First-principles data

formula	theory	remark	computed VBM-to-CBM gap of the slab [eV]
amorphous SiO2/largely crystalline HfO2 with an oxide layer of 75% Ti and 25% Dy	r2SCAN with HSE06's opening	a learned potential made the glass; 4f levels left out	4.250
amorphous SiO₂/largely crystalline HfO₂ with a mixed oxide layer of 75% Gd and 25% Ra	r2SCAN with HSE06's opening	a learned potential made the glass; 4f levels left out	4.815